{"compound": "Ca2LaNbO6", "space_group": "R3, rhombohedral", "system": "Ca_{La}", "method": "r2SCAN with HSE06 band edges", "unpaired electrons (charge +1)": 0.00, "unpaired electrons (charge 0)": 1, "unpaired electrons (charge -1)": 0.00}
{"compound": "D03 TbMg3", "method": "DFT (r2SCAN)", "density [g/cm³]": 3.95, "energy above competing phases [meV/atom]": -24, "states at Fermi level [per eV per atom]": 0.45}
{"compound": "Sr2NiCu3Si2", "space_group": "P3m1, trigonal", "method": "DFT (r2SCAN)", "resistivity times mean free path along worst axis [×10⁻¹⁶ Ω m²]": 60.2}
{"compound": "RhCo2NiAl4(10-10) slab", "space_group": "R-3m, rhombohedral", "system": "3.5 Å thin film", "method": "DFT (PBEsol)", "density of states within about 0.2 eV of the Fermi level [states/eV per atom]": 0.661, "spin polarisation near the Fermi level [%]": -8.37, "largest spin moment on one atom [μB]": 0.456}